Formula & Symmetry & Method & Remark & Result \\
\hline
Ca4 Cl1 I1 P2 & R-3m, No. 166 & PET-OMat-S (machine-learned potential) & - & conventional cell volume (hexagonal axes) 670.3 Å³; number of formula units Z 3; volume per atom 27.93 Å³ \\
Y2HfNiCu2Al3 & Amm2 & DFT (LDA) & doubtful: it relaxed to a cell whose proportions differ from the given one's by over 8% & cell volume 304.1 Å³; number of formula units Z 2 \\
Ba3 Lu4 O9 & R-3, No. 148 & MACE-MPA-0 (machine-learned potential) & - & unit cell volume (hexagonal axes, Z = 3) 787.3 Å³; volume per atom 16.40 Å³ \\
Mo3 S4 Se4 W1 & Pm, No. 6 & HSE06+D3 & - & volume of the conventional unit cell 227.5 Å³; number of atoms in the cell 12; volume per atom 18.95 Å³ \\